First-principles data

r2SCAN+rVV10 gives P4/mbm V3B2(100) on Cmcm Sr3Sn2O7(100) a shortest distance across of 1.90 Å and an interface dipole of 2.61 eV.